Simulation summary

DFT-r2SCAN run on HgI2Mn (space group C2/m) finished: net moment per formula unit = 0.00 μB
DFT-r2SCAN run on B2Ni2Sm (space group C2/c) (remark: 4f moments left out) finished: total spin moment = 0.00 μB/formula unit
DFT-HSE06 run on Na2RuSbO6 (space group R-3) finished: total spin moment = 0.00 μB/formula unit
DFT (LDA) run on CrSe (space group I-4m2) finished: total spin moment = 0.00 μB/formula unit
DFT (LDA) run on Li2ScMnSe4 (space group P2/m) finished: magnetic moment per formula unit = 3.99 μB
r²SCAN+rVV10 run on NbS4Tl3 (space group I-43m) finished: total spin moment = 0.00 μB per formula unit
DFT-r2SCAN run on NiAlGe2 (space group R-3m) finished: magnetic moment per formula unit = 0.00 μB
r²SCAN+rVV10 run on CsNaSb2Se4 (space group P2/c) finished: total magnetic moment = 0.00 μB per formula unit
DFT-PBEsol run on CoTi (space group P4/mmm) (remark: another spin order may be lower) finished: total magnetic moment per formula unit = 0.64 μB
DFT-PBEsol run on fergusonite dysprosium niobate (remark: other calculations of this phase find no net moment) finished: magnetic moment = 5.00 μB/formula unit
DFT-r2SCAN run on HMnO2 (space group I4/m) (remark: another spin order may be lower) finished: total magnetic moment = 4.0 μB per formula unit
DFT-r2SCAN run on YbCl2 (space group Pbca) finished: total spin moment = 0.00 μB per formula unit
DFT-r2SCAN run on Cu15S20Ti2V3 (space group P-42m) finished: total magnetic moment = 1.16 μB per formula unit
SCAN run on anti-CdCl2-type Cs2O (space group R-3m) finished: magnetic moment = 0.00 μB per formula unit
rSCAN run on RbBiV2O6 (space group I-42m) (remark: another spin order may be lower) finished: magnetic moment = 2.0 μB per formula unit
DFT-r2SCAN run on Bi2Na2Si3Sr8 (space group R-3m) finished: total spin moment = 0.00 μB/formula unit
DFT-r2SCAN run on CrPd6Au2 (space group C2/m) (remark: another spin order may be lower) finished: total spin moment = 3.52 μB per formula unit
HSE06+D3 run on ScSbTe3 (space group R3m) finished: total magnetic moment = 0.00 μB/formula unit
DFT-r2SCAN run on post-perovskite sodium zinc fluoride (space group Cmcm) finished: total magnetic moment = 0.00 μB/formula unit
HSEsol run on Be3CuGaO5 (space group R3m) finished: net moment = 0.00 μB/formula unit
optB88-vdW run on Nb3O8V (space group Cmmm) (remark: not the ground state) finished: net magnetic moment = 3.04 μB/formula unit
r²SCAN+rVV10 run on Cl4MgN2Zr2 (space group P-3m1) finished: total spin moment = 0.00 μB/formula unit
DFT-r2SCAN run on As3La2Rh6 (space group P-62m) finished: net magnetic moment = 0.87 μB per formula unit
r²SCAN+rVV10 run on HgTe2Zn (space group Pna21) finished: total spin moment = 0.00 μB/formula unit
DFT-PBEsol run on Cu3MnNi4 (space group I4/mmm) (remark: another spin order may be lower) finished: total magnetic moment = 4.67 μB per formula unit
DFT-r2SCAN run on CaZrSb (space group P4/nmm) finished: magnetic moment per formula unit = 0.00 μB
DFT-HSE06 run on Bi3I2Nd2O8Sb (space group I4mm) (remark: another spin order may be lower) finished: magnetic moment = 6.00 μB per formula unit
r²SCAN+rVV10 run on LaMgNi4 (space group F-43m) finished: magnetic moment per formula unit = 0.7 μB
DFT-r2SCAN run on eta2-AlCu (space group C2/m) finished: magnetic moment per formula unit = 0.00 μB
DFT-r2SCAN run on CuGa3O5 (space group Pnma) finished: total magnetic moment = 0.00 μB per formula unit
r²SCAN+rVV10 run on Co2PtPd (space group P4mm) (remark: another spin order may be lower) finished: net magnetic moment = 4.90 μB per formula unit
DFT-r2SCAN run on orthorhombic erbium chromite (remark: 4f moments left out) finished: total magnetic moment = 0.00 μB/formula unit